With GGA-PBEsol, we obtain for cubic perovskite CsCaBr3 (Pm-3m) a cell volume V of 179.9 Å³ and a number of atoms in the cell of 5. With PET-MAD-S 1.6 (machine-learned potential), we obtain for K2PtH6 (Fm-3m) a cell volume V (Z = 4) of 533.3 Å³. Calculations on KNa3In4O8 (R-3m, rhombohedral) with r²SCAN yield a cell volume V (hexagonal axes) of 616.8 Å³, a number of atoms in the cell of 48 and a volume per atom of 12.85 Å³. Calculations on Cr10FeCo (I4/mmm) with GGA-PBEsol yield a cell volume V (Z = 2) of 265.9 Å³.